Simulation summary

* rhombohedral CaPdF6(01-12)/hexagonal ScAl3C3(0001) junction: r²SCAN+rVV10 ideal work of separation 4.18 J m-2, shortest interatomic distance across the interface 1.94 Å
* rhombohedral bismuth(01-12)/cubic calcium selenide (100) junction: r²SCAN+rVV10 (remark: this method failed a lab check: work of separation) ideal work of separation 0.420 J m-2
* Li(110) on PbO(001) (litharge structure): r²SCAN+rVV10 (remark: this method failed its lab check) ideal work of separation 0.31 J m-2, W_ad (capped at 2γ_metal) 0.31 J m-2, Young–Dupré contact angle 116 deg
* cubic barium telluride (100)/cubic silicon(100) junction: r²SCAN+rVV10 ideal work of separation 0.67 J m-2, shortest interatomic distance across the interface 2.61 Å, interface dipole -1.71 eV
* Im-3m Fe(110) on Fm-3m La(111): r²SCAN+rVV10 ideal work of separation 3.17 J m-2, shortest interatomic distance across the interface 2.73 Å, junction contact potential 1.45 eV
* tetragonal ditantalum boride (001)/cubic strontium oxide (100) junction: r²SCAN+rVV10 (remark: this method failed a lab check: work of separation) ideal work of separation 1.19 J m-2
* hexagonal hafnium(10-11)/cubic titanium carbide (100) junction: r²SCAN+rVV10 ideal work of separation 3.90 J m-2, shortest interatomic distance across the interface 2.21 Å, junction contact potential -0.670 eV
* cubic niobium nitride (100)/cubic SrMg(100) junction: r²SCAN+rVV10 ideal work of separation 1.65 J m-2, shortest interatomic distance across the interface 2.08 Å, junction contact potential -0.207 eV